First-principles data

Bi<sub>15</sub>O<sub>16</sub>Te<sub>2</sub>Cl<sub>15</sub> (space group P4mm) was studied in HSE06+D3, where its formation energy equals -1.26 eV atom⁻¹.

YAgTeSe (space group Cmm2) was studied in r2SCAN+rVV10, where its formation energy equals -1.25 eV atom⁻¹.